Calculated properties

Ca3MoO6 in P21/c | r²SCAN | εs 29.1
CuZnPtO4 in Imma | r2SCAN and HSE06 | εs 8.9
K2Ba2AsP in P-4m2 | r2SCAN+D3(BJ) | εs 9.6
CaIn2O4 in Fd-3m | GGA-PBEsol | εs 9.9